crystal	space group	theory	maximum longitudinal piezoelectric stress coefficient [C/m²]	maximum d<sub>33</sub> over all directions [pC/N]	max. shear d coefficient [pC/N]	hydrostatic charge coefficient d<sub>h</sub> (absolute value) [pC/N]	maximum g<sub>33</sub> over all directions [mV m/N]	maximum thickness-mode electromechanical coupling coefficient k_t² [%]
orthorhombic BaCaMgAs<sub>2</sub>	Cmc2<sub>1</sub>	r2SCAN+rVV10 and r2SCAN	0.60	13.1	20.3	4.3	76.7	3.5